Simulation summary

PBEsol gives La$_6$P$_4$TeSe (C2/m, monoclinic) (remark: doubtful: it relaxed to a cell whose proportions differ from the given one's by over 8%) a cell volume V of 665.5 Å³, a number of atoms in the cell of 24 and a volume per atom of 27.73 Å³. r²SCAN gives terbium niobate (I4$_1$/amd, tetragonal) a unit cell volume of 352.8 Å³ and a number of atoms in the cell of 24.